crystal & symmetry & system & method & longest distance from P to its first shell of neighbours [Å] & strain normal to the (001) plane [%] \\
\hline
MoP2 (molybdenum diphosphide) & C2/m & +1.5% biaxial strain in the (001) plane & r²SCAN & 2.760 & -0.933 \\